First-principles data

Task: estimate the r2SCAN result for ScNiCuGa (F$\bar{4}$3m, #216).
Answer: Drude plasma energy ħΩ_p 4.83 eV, root-mean-square Fermi velocity 4.79 ×10⁵ m/s and interconnect figure of merit ρλ 10.6 ×10⁻¹⁶ Ω m²

Q: What does r2SCAN give for Ti$_{2}$PTe (R3m, #160)?
A: The Drude plasma energy ħΩ_p is 3.85 eV, the root-mean-square Fermi velocity is 4.01 ×10⁵ m/s, the interconnect figure of merit ρλ is 13.7 ×10⁻¹⁶ Ω m², the minimum plasma frequency is 3.79 eV, the largest principal plasma frequency is 3.98 eV and the resistivity × MFP along the best axis is 12.9 ×10⁻¹⁶ Ω m².

Q: What does r2SCAN give for Ti7TaC8 (Fm-3m)?
A: The Drude plasma energy ħΩ_p is 4.50 eV, the root-mean-square Fermi velocity is 6.97 ×10⁵ m/s and the interconnect figure of merit ρλ is 17.2 ×10⁻¹⁶ Ω m².

Q: What does r2SCAN give for FeNiRhCu (F$\bar{4}$3m, #216)?
A: The Drude plasma energy ħΩ_p is 4.77 eV, the root-mean-square Fermi velocity is 5.70 ×10⁵ m/s, the interconnect figure of merit ρλ is 14.3 ×10⁻¹⁶ Ω m² and the current spin polarisation P is 65 %.

Q: What does r2SCAN give for Ti$_{4}$IrGa (C2/m, #12)?
A: The Drude plasma energy ħΩ_p is 3.34 eV, the root-mean-square Fermi velocity is 3.21 ×10⁵ m/s, the interconnect figure of merit ρλ is 15.0 ×10⁻¹⁶ Ω m², the minimum plasma frequency is 2.45 eV, the largest principal plasma frequency is 4.29 eV and the resistivity × MFP along the best axis is 9.60 ×10⁻¹⁶ Ω m².

Q: What does r2SCAN give for TaIrCu (Imm2, #44)?
A: The Drude plasma energy ħΩ_p is 4.98 eV, the root-mean-square Fermi velocity is 5.29 ×10⁵ m/s, the interconnect figure of merit ρλ is 11.1 ×10⁻¹⁶ Ω m², the minimum plasma frequency is 2.83 eV, the largest principal plasma frequency is 6.26 eV and the resistivity × MFP along the best axis is 6.45 ×10⁻¹⁶ Ω m².

Task: estimate the r2SCAN result for ScZrCo (Cmc2$_{1}$, #36).
Answer: Drude plasma energy ħΩ_p 2.33 eV, root-mean-square Fermi velocity 2.08 ×10⁵ m/s, interconnect figure of merit ρλ 20.2 ×10⁻¹⁶ Ω m², minimum plasma frequency 2.11 eV, largest principal plasma frequency 2.52 eV and resistivity × MFP along the best axis 16.2 ×10⁻¹⁶ Ω m²

Q: What does r2SCAN give for HfZr$_{3}$Cu$_{2}$ (P4mm, #99)?
A: The Drude plasma energy ħΩ_p is 3.39 eV, the root-mean-square Fermi velocity is 4.07 ×10⁵ m/s, the interconnect figure of merit ρλ is 18.8 ×10⁻¹⁶ Ω m², the minimum plasma frequency is 2.82 eV, the largest principal plasma frequency is 3.64 eV and the resistivity × MFP along the best axis is 15.5 ×10⁻¹⁶ Ω m².

Q: What does r2SCAN give for La$_{5}$MgAl$_{4}$ (P4/mmm, #123)?
A: The Drude plasma energy ħΩ_p is 2.41 eV, the root-mean-square Fermi velocity is 3.22 ×10⁵ m/s, the interconnect figure of merit ρλ is 32.8 ×10⁻¹⁶ Ω m², the minimum plasma frequency is 1.86 eV, the largest principal plasma frequency is 2.64 eV and the resistivity × MFP along the best axis is 27.9 ×10⁻¹⁶ Ω m².

Task: estimate the r2SCAN result for La$_{5}$RuIn$_{2}$ (Pbam, #55).
Answer: Drude plasma energy ħΩ_p 2.08 eV, root-mean-square Fermi velocity 2.44 ×10⁵ m/s, interconnect figure of merit ρλ 29.3 ×10⁻¹⁶ Ω m², minimum plasma frequency 2.03 eV, largest principal plasma frequency 2.12 eV and resistivity × MFP along the best axis 27.6 ×10⁻¹⁶ Ω m²

Q: What does r2SCAN give for TiNb$_{2}$Rh (P4mm, #99)?
A: The Drude plasma energy ħΩ_p is 4.70 eV, the root-mean-square Fermi velocity is 4.61 ×10⁵ m/s, the interconnect figure of merit ρλ is 11.6 ×10⁻¹⁶ Ω m², the minimum plasma frequency is 3.80 eV, the largest principal plasma frequency is 5.09 eV and the resistivity × MFP along the best axis is 10.1 ×10⁻¹⁶ Ω m².

Q: What does r2SCAN give for Pd3CuTe (P21/m)?
A: The Drude plasma energy ħΩ_p is 4.06 eV, the root-mean-square Fermi velocity is 4.78 ×10⁵ m/s, the interconnect figure of merit ρλ is 15.0 ×10⁻¹⁶ Ω m², the minimum plasma frequency is 3.11 eV, the largest principal plasma frequency is 5.02 eV and the resistivity × MFP along the best axis is 10.2 ×10⁻¹⁶ Ω m².

Q: What does r2SCAN give for CaNiIrGe$_{2}$ (I$\bar{4}$m2, #119)?
A: The Drude plasma energy ħΩ_p is 4.43 eV, the root-mean-square Fermi velocity is 5.65 ×10⁵ m/s, the interconnect figure of merit ρλ is 14.6 ×10⁻¹⁶ Ω m², the minimum plasma frequency is 4.32 eV, the largest principal plasma frequency is 4.65 eV and the resistivity × MFP along the best axis is 14.6 ×10⁻¹⁶ Ω m².

Task: estimate the r2SCAN result for Li2MnInS4 (#10).
Answer: Drude plasma energy ħΩ_p 1.90 eV, root-mean-square Fermi velocity 3.32 ×10⁵ m/s, interconnect figure of merit ρλ 47.2 ×10⁻¹⁶ Ω m², minimum plasma frequency 1.44 eV, largest principal plasma frequency 2.18 eV and resistivity × MFP along the best axis 37.0 ×10⁻¹⁶ Ω m²

Task: estimate the r2SCAN result for Ta$_{4}$Mn$_{5}$Al (P4/mmm, #123).
Answer: Drude plasma energy ħΩ_p 3.22 eV, root-mean-square Fermi velocity 4.60 ×10⁵ m/s, interconnect figure of merit ρλ 23.6 ×10⁻¹⁶ Ω m², minimum plasma frequency 1.37 eV, largest principal plasma frequency 3.82 eV and resistivity × MFP along the best axis 17.0 ×10⁻¹⁶ Ω m²

Task: estimate the r2SCAN result for Ta2V3Mo4 (C2/m).
Answer: Drude plasma energy ħΩ_p 5.19 eV, root-mean-square Fermi velocity 4.29 ×10⁵ m/s, interconnect figure of merit ρλ 8.77 ×10⁻¹⁶ Ω m², minimum plasma frequency 4.90 eV, largest principal plasma frequency 5.42 eV and resistivity × MFP along the best axis 8.31 ×10⁻¹⁶ Ω m²